Calculated properties

1. NaSb (P21/c), holes: r2SCAN+SOC (remark: The undoped crystal's own electrons and holes change the coefficient by 10 μV/K or more up to 10¹⁸ per cm³ at 600 K and up to 10¹⁹ at 900 K, and the second set's often at heavier doping and lower temperature too. Those values, of which some even have their sign reversed, hang on the gap, and on giving electrons and holes the same relaxation time. r2SCAN usually makes a gap too narrow. HSE06 gives these bands a gap of 0.89 eV) S at carrier concentration 1e+18 cm⁻³ and T = 300 K 566 μV/K, S at carrier concentration 1e+19 cm⁻³ and T = 300 K 369 μV/K, S at carrier concentration 1e+20 cm⁻³ and T = 300 K 189 μV/K, S at carrier concentration 1e+21 cm⁻³ and T = 300 K 66 μV/K
2. Ga₂Te₃ (I4₁md), free carriers (electrons): r2SCAN+SOC (remark: The undoped crystal's own electrons and holes change the coefficient by 10 μV/K or more up to 10¹⁸ per cm³ at 900 K, and the second set's often at heavier doping and lower temperature too. Those values hang on the gap, and on giving electrons and holes the same relaxation time. r2SCAN usually makes a gap too narrow. HSE06 gives these bands a gap of 1.41 eV) S at carrier concentration 1e+18 cm⁻³ and T = 300 K -501 μV/K, S at carrier concentration 1e+19 cm⁻³ and T = 300 K -306 μV/K, S at carrier concentration 1e+20 cm⁻³ and T = 300 K -137 μV/K, S at carrier concentration 1e+21 cm⁻³ and T = 300 K -41 μV/K